Formula & Symmetry & Case & Functional & (+3/+2) charge transition level below the CBM [eV] & (+2/+1) charge transition level below the CBM [eV] & (+1/0) charge transition level above the VBM [eV] & (+1/0) charge transition level below the CBM [eV] \\
\hline
In2AlN3 & Cmc21 & Fe on In's site & r²SCAN with HSE06 band edges & 2.01 & 1.81 & 0.54 & 1.52 \\